Simulation summary

At the r2SCAN level, the iridium tantalum oxide IrTaO4 [I4_1md] shows a tantalum electric field gradient (V_zz) of 11.5 ×10²¹ V/m², an absolute value of eQV_zz/h at the tantalum nucleus of 882 MHz and a highest Ta NQR frequency of 169 MHz.